Computed values

AgZnSO4F in C2/c was studied in SevenNet-l3i5 (machine-learned potential), where its volume of the unit cell equals 410.8 Å³ and its number of formula units Z equals 4.

Within TPSS, SrAl2Si2 in P-3m1 is found to have a volume of the unit cell (5 atoms) of 112.9 Å³.

Within PBE+D3(BJ), Sn3SSe5 in P3m1 is found to have a volume of the unit cell of 225.5 Å³ and a number of atoms in the cell of 9.

Within LDA, Na2CdBr4 in Cmmm is found to have a volume of the unit cell (Z = 2) of 375.5 Å³.

Within GGA-PBEsol, Nb2Co2In in P4/mbm is found to have a volume of the unit cell (10 atoms) of 149.0 Å³.

InNbS4 in P2/c was studied in GGA-PBEsol, where its volume of the unit cell (12 atoms) equals 250.6 Å³.

NaMoO2(AsO4) in Pca21 was studied in r²SCAN, where its volume of the unit cell equals 1000 Å³ and its number of formula units Z equals 8.

Within GGA-PBE, LiYAs2 in P4/nmm is found to have a volume of the unit cell (8 atoms) of 158.2 Å³.

Within PET-OMat-S (machine-learned potential), Pd2CuIn2 in I4/mmm is found to have a volume of the unit cell of 174.0 Å³ and a number of formula units Z of 2.

VNbO4 in C2/c was studied in HSE, where its volume of the unit cell equals 241.8 Å³ and its number of formula units Z equals 4.

Within r²SCAN0, defect chalcopyrite ZnGa2Se4 is found to have a volume of the unit cell of 336.0 Å³ and a number of atoms in the cell of 14.

Within r²SCAN+SOC, SrCaPd2Ga4Si2 in C2 is found to have a volume of the unit cell of 375.7 Å³ and a number of formula units Z of 2.

SnC7 in P-43m was studied in r²SCAN, where its volume of the unit cell equals 64.56 Å³, its number of formula units Z equals 1 and its volume per atom equals 8.070 Å³.

Within r²SCAN, SnTa2O6 in Pnma is found to have a volume of the unit cell (36 atoms) of 488.5 Å³.

ZrPdS4 in P2/m was studied in r²SCAN+rVV10, where its volume of the unit cell equals 123.3 Å³ and its number of formula units Z equals 1.

Ca2MgRh2 in C2/m was studied in HISS, where its volume of the unit cell (Z = 2) equals 212.6 Å³ and its volume per atom equals 21.26 Å³.

Within GGA-PBE, kotoite-type Mg3B2O6 is found to have a volume of the unit cell of 210.0 Å³ and a number of formula units Z of 2.

Within PET-OMat-S (machine-learned potential), TaVSi4 in P6222 is found to have a volume of the unit cell (Z = 3) of 249.2 Å³.

Within GGA-PBE, Sn2CGe in P-4m2 is found to have a volume of the unit cell (Z = 1) of 90.35 Å³.

HfWO5 in P1 was studied in PET-OMat-S (machine-learned potential) (remark: doubtful), where its volume of the unit cell (7 atoms) equals 99.87 Å³ and its volume per atom equals 14.27 Å³.

In2Ga2S3Se in P3m1 was studied in PBE+D3(BJ), where its volume of the unit cell (8 atoms) equals 196.4 Å³.

SbTe in P63/mmc was studied in PBE+D2, where its volume of the unit cell (4 atoms) equals 150.2 Å³.

Within GGA-PBE, TiTa2V6 in P-3m1 is found to have a volume of the unit cell of 270.5 Å³, a number of atoms in the cell of 18 and a volume per atom of 15.03 Å³.

InRh4Te8 in F-43m was studied in r²SCAN+rVV10, where its volume of the unit cell equals 1444 Å³, its number of formula units Z equals 4 and its volume per atom equals 27.76 Å³.

Li3VO4 in C2/m was studied in HISS, where its volume of the unit cell (Z = 2) equals 129.8 Å³ and its volume per atom equals 8.114 Å³.

Within r²SCAN, Ga2NAs in P3m1 is found to have a volume of the unit cell (Z = 1) of 66.75 Å³.

NaCl-type HgTe was studied in GGA-PBEsol, where its volume of the unit cell equals 217.0 Å³ and its number of formula units Z equals 4.

Cd4SSe2Te in P4mm was studied in rev-vdW-DF2, where its volume of the unit cell equals 192.2 Å³ and its number of formula units Z equals 1.

Gd3Ni2Pb in I4cm was studied in r²SCAN, where its volume of the unit cell equals 1657 Å³ and its number of formula units Z equals 12.

LuZnSn in F-43m was studied in optB88-vdW, where its volume of the unit cell (Z = 4) equals 278.5 Å³.

Within revPBE, rock-salt EuS is found to have a volume of the unit cell (8 atoms) of 207.7 Å³.

Rb2Th(AsO4)2 in P21/c was studied in r²SCAN+rVV10, where its volume of the unit cell equals 815.4 Å³, its number of atoms in the cell equals 52 and its volume per atom equals 15.68 Å³.